Computed values

GaInZnSe3S in P1, hole carriers by HSE06 with spin–orbit coupling → maximum S²σ/τ at 300 K 11 ×10¹⁰ W/(m K² s), maximum S²σ/τ at 600 K 31 ×10¹⁰ W/(m K² s), maximum S²σ/τ at 900 K 49 ×10¹⁰ W/(m K² s)
VSrLi2Cl6 in R3 by r2SCAN+U shifted to the HSE06 gap → photon energy at which the direct absorption coefficient reaches 1 μm⁻¹ 4.55 eV, theoretical energy difference ΔE (absorption onset minus band gap) 0.09 eV, photon energy at which the direct absorption coefficient reaches 10 μm⁻¹ 6.90 eV, direct-transition absorption coefficient α(589 nm) 0.00 per μm, photovoltaic efficiency limit of a 0.5 μm film from direct optical transitions 0.0 %